Calculated properties

## hexagonal Fe2Al5 (P6_3/mmc)
r2SCAN meta-GGA results
mean atoms-in-molecules (AIM) basin volume for Fe: 25.4 Å³
mean atoms-in-molecules (AIM) basin volume for Al: 9.3 Å³

## Zr3Co8Cu (R3m)
r2SCAN meta-GGA results
mean atoms-in-molecules (AIM) basin volume for Zr: 13.4 Å³
mean atoms-in-molecules (AIM) basin volume for Co: 13.3 Å³
mean atoms-in-molecules (AIM) basin volume for Cu: 13.7 Å³

## CaMg11Ag (C2/m)
r2SCAN meta-GGA results
mean atoms-in-molecules (AIM) basin volume for Ca: 17.5 Å³
mean atoms-in-molecules (AIM) basin volume for Mg: 16.3 Å³
mean atoms-in-molecules (AIM) basin volume for Ag: 66.8 Å³

## orthorhombic HfPdAg (Cmcm)
r2SCAN meta-GGA results
mean atoms-in-molecules (AIM) basin volume for Hf: 13.6 Å³
mean atoms-in-molecules (AIM) basin volume for Pd: 20.4 Å³
mean atoms-in-molecules (AIM) basin volume for Ag: 18.6 Å³

## trigonal Ba3MgSi2O8 (P-3)
r2SCAN meta-GGA results
mean atoms-in-molecules (AIM) basin volume for Ba: 22.6 Å³
mean atoms-in-molecules (AIM) basin volume for Mg: 4.8 Å³
mean atoms-in-molecules (AIM) basin volume for Si: 2.8 Å³
mean atoms-in-molecules (AIM) basin volume for O: 15.1 Å³

## C15H14BrNO (C2)
r²SCAN+rVV10 results
mean atoms-in-molecules (AIM) basin volume for C: 10.4 Å³
mean atoms-in-molecules (AIM) basin volume for H: 6.2 Å³
mean atoms-in-molecules (AIM) basin volume for O: 17.8 Å³
mean atoms-in-molecules (AIM) basin volume for N: 14.1 Å³
mean atoms-in-molecules (AIM) basin volume for Br: 36.5 Å³

## CaNi6As4 (P-6m2)
r2SCAN meta-GGA results
mean atoms-in-molecules (AIM) basin volume for Ca: 12.0 Å³
mean atoms-in-molecules (AIM) basin volume for Ni: 11.7 Å³
mean atoms-in-molecules (AIM) basin volume for As: 17.1 Å³

## triclinic FeV2S4 (P1)
r2SCAN meta-GGA results
mean atoms-in-molecules (AIM) basin volume for Fe: 10.2 Å³
mean atoms-in-molecules (AIM) basin volume for V: 9.5 Å³
mean atoms-in-molecules (AIM) basin volume for S: 21.7 Å³

## tetragonal RbBa2Mn2F11 (I4/mmm)
r²SCAN+U results
mean atoms-in-molecules (AIM) basin volume for Rb: 29.0 Å³
mean atoms-in-molecules (AIM) basin volume for Ba: 22.4 Å³
mean atoms-in-molecules (AIM) basin volume for Mn: 7.4 Å³
mean atoms-in-molecules (AIM) basin volume for F: 15.1 Å³

## triclinic C9H11BBrF4FeO2Sb (P-1)
r²SCAN+rVV10 results
mean atoms-in-molecules (AIM) basin volume for Br: 39.0 Å³
mean atoms-in-molecules (AIM) basin volume for F: 15.6 Å³

## DyCoGa5 (P4/mmm)
r2SCAN meta-GGA results
mean atoms-in-molecules (AIM) basin volume for Dy: 15.7 Å³
mean atoms-in-molecules (AIM) basin volume for Co: 13.9 Å³
mean atoms-in-molecules (AIM) basin volume for Ga: 17.6 Å³

## monoclinic Li4ZnCl6 (Cc)
r2SCAN meta-GGA results
mean atoms-in-molecules (AIM) basin volume for Li: 3.9 Å³
mean atoms-in-molecules (AIM) basin volume for Zn: 12.1 Å³
mean atoms-in-molecules (AIM) basin volume for Cl: 35.2 Å³

## monoclinic Mg3Zn3Ga (C2/m)
r2SCAN meta-GGA results
mean atoms-in-molecules (AIM) basin volume for Mg: 7.0 Å³
mean atoms-in-molecules (AIM) basin volume for Zn: 25.6 Å³
mean atoms-in-molecules (AIM) basin volume for Ga: 25.8 Å³

## Nb2Ga3 (P4/m)
r2SCAN meta-GGA results
mean atoms-in-molecules (AIM) basin volume for Nb: 15.9 Å³
mean atoms-in-molecules (AIM) basin volume for Ga: 16.4 Å³

## monoclinic C12H8Cl2FeN4 (P2_1/c)
r²SCAN+rVV10 results
mean atoms-in-molecules (AIM) basin volume for Fe: 10.0 Å³
mean atoms-in-molecules (AIM) basin volume for C: 10.2 Å³
mean atoms-in-molecules (AIM) basin volume for N: 17.5 Å³
mean atoms-in-molecules (AIM) basin volume for H: 5.9 Å³
mean atoms-in-molecules (AIM) basin volume for Cl: 28.4 Å³

## orthorhombic VMn2Rh3 (Pmmm)
r2SCAN meta-GGA results
mean atoms-in-molecules (AIM) basin volume for V: 9.6 Å³
mean atoms-in-molecules (AIM) basin volume for Mn: 10.6 Å³
mean atoms-in-molecules (AIM) basin volume for Rh: 17.2 Å³